DFT results

Q: What does DFT-HSE06 give for orthorhombic PdInBi [No. 63]?
A: The calculated band gap with SOC is 0.00 eV.

Task: estimate the r2SCAN + spin-orbit coupling result for holes in tetragonal AgCuAl₂Te₄ [No. 82].
Answer: Seebeck coefficient at room temperature and a carrier concentration of 1e+18 cm⁻³ 449 μV/K, Seebeck coefficient at room temperature and a carrier concentration of 1e+19 cm⁻³ 264 μV/K, Seebeck coefficient at room temperature and a carrier concentration of 1e+20 cm⁻³ 121 μV/K and Seebeck coefficient at room temperature and a carrier concentration of 1e+21 cm⁻³ 41 μV/K